Zr$_2$TcFe$_3$ (P6$_3$/mmc) was studied in r2SCAN, where its magnetic moment equals 0.00 μB per formula unit.
VSn$_4$Te$_{10}$ (P$\bar{3}$m1) was studied in r2SCAN+D3(BJ) (remark: doubtful: it relaxed to a cell whose proportions differ from the given one's by over 8%; another spin order may be lower), where its magnetic moment equals 1.62 μB per formula unit.
Ac$_2$CuFeO$_6$ (R$\bar{3}$) was studied in r2SCAN+U, where its magnetic moment equals 3.0 μB per formula unit.
CuCo$_5$Ge$_3$ (P6$_3$/mcm) was studied in PBEsol, where its magnetic moment equals 1.90 μB per formula unit.
Within r2SCAN, La$_2$FeIrSi$_4$ (Amm2) is found to have a magnetic moment of 0.00 μB per formula unit.
Within r2SCAN, CuGePSe (R3m) is found to have a magnetic moment of 0.00 μB per formula unit.
Within r2SCAN, mercury difluoride (I$\bar{4}$2d) is found to have a magnetic moment of 0.00 μB per formula unit.
Within r2SCAN+rVV10, cubic cesium trichlorostannate is found to have a magnetic moment of 0.00 μB per formula unit.